At the DFT-r2SCAN level, Hf$_2$Au$_6$In in C2/m, No. 12 shows an avg. Bader vol. (Hf) of 13.1 Å³, an avg. Bader vol. (Au) of 20.9 Å³ and an avg. Bader vol. (In) of 15.7 Å³. At the DFT-r2SCAN level, TiTaB$_4$ in P6/mmm, No. 191 shows an avg. Bader vol. (Ti) of 8.3 Å³, an avg. Bader vol. (Ta) of 11.3 Å³ and an avg. Bader vol. (B) of 8.3 Å³. According to DFT-r2SCAN, YNiB$_4$ in Cmmm, No. 65 has a Drude plasma frequency of 3.49 eV, a root mean square (RMS) electron velocity on the Fermi surface of 3.59 ×10⁵ m/s, a ρ$_0$ × λ of 16.4 ×10⁻¹⁶ Ω m², a lowest Drude plasma frequency of 2.98 eV, a maximum plasma frequency of 4.10 eV and a product of resistivity and electron mean free path along the most favourable axis of 12.2 ×10⁻¹⁶ Ω m². According to DFT-HSE06, Mn$_5$(TeO$_3$)$_4$Cl$_2$ in P2$_1$/c, No. 14 has a maximum absolute site-projected moment within Mn spheres of 4.25 μB. According to r2SCAN+U, Mn$_2$TiO$_6$ in P$\bar{3}$1m, No. 162 has a ΔE$_f$ of -2.30 eV per atom. According to r2SCAN+rVV10, Au3VTe4 in P-43m has a B$_0$ of 31 GPa. According to r2SCAN+rVV10, Y$_5$Te$_2$ in C2/c, No. 15 has an avg. Bader vol. (Y) of 26.6 Å³ and an avg. Bader vol. (Te) of 41.0 Å³. At the r2SCAN+rVV10 with HSE06 band edges level, Nd on Sr's site in SrCuSb in P63/mmc (in the growth that favours it most) shows an E$_f$(q = +1, E$_F$ = E$_{VBM}$) of 0.70 eV and an E$_f$(q = 0, E$_F$ = E$_{VBM}$) of 0.94 eV. According to DFT-PBEsol, Nb$_2$Mo$_3$N$_5$ in P$\bar{6}$m2, No. 187 has an average DOS within approximately ±0.2 eV of the Fermi level of 0.388 states/eV per atom, an arithmetic mean of the Voigt and Reuss shear moduli of 200.6 GPa, a Young's modulus E in the Hill approximation of 507.7 GPa, an elastic constant C$_{11}$ of 633.4 GPa, an elastic constant C$_{12}$ of 185.9 GPa and an elastic constant C$_{13}$ of 214.6 GPa. According to DFT-r2SCAN, CrBAsO in Pmc21 has a maximum sphere-projected spin moment of 3.12 μB and a relative energy of the lowest-lying non-altermagnetic spin structure (lowest altermagnet taken as zero) of -277 meV per magnetic atom. According to DFT-r2SCAN, PtAg$_4$Au in C2/m, No. 12 has an elastic tensor component C$_{11}$ of 185 GPa, an elastic tensor component C$_{12}$ of 116 GPa, an elastic tensor component C$_{13}$ of 98.6 GPa, an elastic tensor component C$_{22}$ of 162 GPa, an elastic tensor component C$_{23}$ of 115 GPa and an elastic tensor component C$_{33}$ of 192 GPa. According to DFT-r2SCAN, Ca$_3$Pd$_3$Ga$_8$ in C2/m, No. 12 has a real dielectric function ε$_1$(633 nm) of -6.8 and an imaginary part of the dielectric function at 633 nm of 24.